Calculated properties

ScTiCu₄GeAl (#123) | rMS-RPBEl | cell volume V 112.6 Å³ | number of formula units Z 1 | volume per atom 14.08 Å³
Hg₃Bi₂S₂Cl₈ (#12) | PET-MAD-S 1.6+D3(BJ) (machine-learned potential) | cell volume V 799.9 Å³ | number of formula units Z 2 | volume per atom 26.66 Å³
MnNiAl₂ intermetallic (#123) | r2SCAN (remark: doubtful) | cell volume V (Z = 1) 50.78 Å³
AgCu₃OS (#160) | PBE | cell volume V (hexagonal axes, 18 atoms) 310.0 Å³
Li2CuAuTe2 (P-4m2) | r2SCAN | cell volume V (Z = 1) 132.0 Å³
Fe₂CoNi intermetallic (#47) | MACE-MPA-0 (machine-learned potential) | cell volume V 45.92 Å³ | number of formula units Z 1
Mo (Im-3m) | PBE | cell volume V (2 atoms) 31.51 Å³
C₁₄H₁₉BO₄ (#4) | r2SCAN+rVV10 | cell volume V (76 atoms) 666.5 Å³
CuPb₂As₃ (copper lead arsenide) (#9) | PBEsol | cell volume V (24 atoms) 648.2 Å³
MgCdHg₂S₄ (magnesium cadmium mercury sulfide) (#6) | HSE06 | cell volume V 200.4 Å³ | number of atoms in the cell 8 | volume per atom 25.05 Å³
Na₂Ni₅O₁₀ (sodium nickel oxide) (#2) | r2SCAN+U | cell volume V 190.7 Å³ | number of atoms in the cell 17
TaNb₃Mo₂C₃ (tantalum niobium molybdenum carbide) (#156) | PET-OMat-S (machine-learned potential) | cell volume V 122.9 Å³ | number of atoms in the cell 9
SrCa2O3 (P-3m1) | PBEsol | cell volume V 88.10 Å³ | number of formula units Z 1
MgZn₄Se₅ (magnesium zinc selenide) (#156) | r2SCAN | cell volume V 468.8 Å³ | number of formula units Z 2 | volume per atom 23.44 Å³
SnSi3Ge6 (Cm) | HSE06 | cell volume V 461.5 Å³ | number of formula units Z 2
ZrSnSe₄ (zirconium tin selenide) (#2) | r2SCAN+D3(BJ) | cell volume V (6 atoms) 158.6 Å³